Calculations on hexagonal Mn3VZr2 (P6_3/mmc) with r²SCAN yield a plasma frequency of 2.74 eV, a rms Fermi velocity of 2.70 ×10⁵ m/s, a resistivity times mean free path of 20.7 ×10⁻¹⁶ Ω m², a lowest plasma frequency of 2.57 eV, a highest plasma frequency of 3.04 eV and a resistivity times mean free path along best axis of 16.9 ×10⁻¹⁶ Ω m².
Calculations on tetragonal Ga4Rh5Hf (P4/mmm) with r²SCAN yield a plasma frequency of 4.20 eV, a rms Fermi velocity of 5.67 ×10⁵ m/s, a resistivity times mean free path of 18.1 ×10⁻¹⁶ Ω m², a lowest plasma frequency of 3.86 eV, a highest plasma frequency of 4.36 eV and a resistivity times mean free path along best axis of 15.9 ×10⁻¹⁶ Ω m².
Calculations on tetragonal NiLaGe (I4_1md) with r²SCAN yield a plasma frequency of 2.75 eV, a rms Fermi velocity of 2.86 ×10⁵ m/s, a resistivity times mean free path of 21.3 ×10⁻¹⁶ Ω m², a lowest plasma frequency of 2.31 eV, a highest plasma frequency of 2.95 eV and a resistivity times mean free path along best axis of 18.2 ×10⁻¹⁶ Ω m².
With r²SCAN, we obtain for hexagonal BiPtCa (P6_3mc) a plasma frequency of 4.02 eV, a rms Fermi velocity of 4.63 ×10⁵ m/s, a resistivity times mean free path of 15.6 ×10⁻¹⁶ Ω m², a lowest plasma frequency of 3.75 eV, a highest plasma frequency of 4.51 eV and a resistivity times mean free path along best axis of 12.9 ×10⁻¹⁶ Ω m².